HSE12s predicts that VCrRbCl₆ (P312) (remark: another spin order may be lower) has a total spin moment per formula unit of 6.00 μB.
DFT (PBE) gives Cu₂BaO₄ (I4₁/a) a net moment of 0.00 μB/formula unit.
r2SCAN meta-GGA predicts that Zn₂PdZr (Cmcm) has a total spin moment of 0.00 μB per formula unit.
r²SCANh gives GaCd₇Mg₂₃CuO₃₂ (Cm) a magnetic moment per formula unit of 0.00 μB.
HSEsol predicts that Al₇InAg₈Te₁₆ (I-4) has a magnetic moment of 0.00 μB/formula unit.
DFT-LDA predicts that TaFe3 (Pm-3m) (remark: another spin order may be lower) has a net moment per formula unit of 2.57 μB.
DFT-LDA predicts that Ru7Al2 (P-3m1) (remark: another spin order may be lower) has a magnetic moment of 1.33 μB per formula unit.
r2SCAN meta-GGA predicts that Al₄Ag₈Tb (I4/mmm) (remark: 4f moments left out) has a total spin moment of 0.00 μB/formula unit.